Calculated properties

r²SCAN predicts that wurtzite-stannite copper zinc germanium sulfide in Pmn21 (remark: signs depend on the cell's orientation) has an optical-phonon contribution to the Pockels tensor element r33 of -0.70 pm/V, an optical-phonon contribution to the Pockels tensor element r23 of 0.92 pm/V, an optical-phonon contribution to the Pockels tensor element r42 of 0.31 pm/V, an optical-phonon contribution to the Pockels tensor element r51 of 0.50 pm/V and an optical-phonon contribution to the Pockels tensor element r13 of 0.18 pm/V.